With PBEsol, we obtain for MoN2 (P-6m2) (at 4 GPa) a cell volume per atom of 9.2 Å³/atom.
Calculations on Tl2Hg4AlCl9 (P1) with HSEsol yield a cell volume per atom of 30.8 Å³/atom.